Computed values

Ga4Cd in C2/m by WC → calculated E_gap 0.00 eV
ZrVC in Cmmm by DFT-PBEsol → calculated E_gap 0.00 eV
Be2Mg3Se2Te3 in R3m, biaxial ε_∥ = +1%, (0001) plane by hybrid DFT (HSE06) → calculated E_gap 2.30 eV
RbHfSe2F in P21/m by hybrid DFT (HSE06) → calculated E_gap 2.15 eV
Ra2OCl2 in Ibam by r²SCAN+rVV10 → calculated E_gap 3.35 eV
LiY(BH4)4 in P-42m by GW (G0W0 from r²SCAN) → calculated E_gap 9.05 eV
Rb3O in P6_3/mcm by optB86b-vdW → calculated E_gap 0.00 eV
CoScCl6 in C2 by hybrid DFT (HSE06) → calculated E_gap 3.42 eV
Pb6ZnS2Se5 in R3m by DFT (LDA) → calculated E_gap 0.31 eV
CsK2OCl in P4/mbm by hybrid DFT (HSE06) → calculated E_gap 1.95 eV
α-B6O by B3LYP → calculated E_gap 3.50 eV
WMo2Se2S4 in P3m1 by r²SCAN+rVV10 → calculated E_gap 0.81 eV
Li4Re2O9 in P-3c1 by G0W0 with spin-orbit coupling → calculated E_gap 4.59 eV
AuInSn in P42/mmc by r²SCAN+D3(BJ)+SOC → calculated E_gap 0.00 eV
Ba2LaOsO6 in C2/m by hybrid DFT (HSE06) → calculated E_gap 2.11 eV
Ba6Bi2SbBr3 in C2/m by DD-RSH-CAM → calculated E_gap 1.73 eV
Ca3CdO4 in Pmmm by mBJ → calculated E_gap 4.08 eV
Ba4PtSI2 in P2/m by hybrid DFT (HSE06) → calculated E_gap 0.00 eV
rutile TiO2 in P4_2/mnm by GFN1-xTB (tight binding) → calculated E_gap 1.49 eV; vs lab value: band gap 3.0 eV (rutile, direct)
Ni2VS3 in P2_1/m by hybrid DFT (HSE06) → calculated E_gap 0.00 eV
Fe2P2O7 in C2/m by GW (G0W0 from r²SCAN) (remark: doubtful: the run may have ended in a false, metastable or unconverged electronic or spin state) → calculated E_gap 2.28 eV
TmTaO4 in P2/c by hybrid DFT (HSE06) (remark: 4f levels left out) → calculated E_gap 5.72 eV
InAl4As4Sb(11-20) in R3m, film thickness 4.1 Å by hybrid DFT (HSE06) → calculated E_gap 2.43 eV
LaGdCu2O2S2 in P4mm by hybrid DFT (HSE06) → calculated E_gap 2.75 eV
ScIn2AlN4 in R-3m, biaxial ε_∥ = +1.2%, (0001) plane by hybrid DFT (HSE06) → calculated E_gap 2.91 eV
Cu3O2(SO4) in P21 by hybrid DFT (HSE06) → calculated E_gap 2.50 eV
Na4HfTe4 in I-42m by hybrid DFT (HSE06) → calculated E_gap 2.88 eV
La6BO6N3 in Cmcm by DFT (r2SCAN) → calculated E_gap 1.37 eV
K2Cu2HfSe4 in C2/m by hybrid DFT (HSE06) → calculated E_gap 0.66 eV
Ti3NbPt12 in P4/mmm by DFT (r2SCAN) → calculated E_gap 0.00 eV
CdSiAsP in Cc by GW (G0W0 from r²SCAN) → calculated E_gap 1.95 eV
La2OSeF2 in R-3m by hybrid DFT (HSE06) → calculated E_gap 3.76 eV